Simulation summary

TaGaOCl₄ (#5) | optB88-vdW | unit cell volume 312.4 Å³ | number of atoms in the cell 14
PbGeSi2O8 (P3) | GGA-PBE | volume of the unit cell (12 atoms) 225.3 Å³
Sc<sub>3</sub>V<sub>2</sub>Mn<sub>4</sub>N<sub>3</sub> (I4/mmm) | r²SCAN | conventional cell volume 311.0 Å³ | number of atoms in the cell 24
Fe<sub>2</sub>MnPt (Fm-3m) | GGA-PBEsol | cell volume V (16 atoms) 200.5 Å³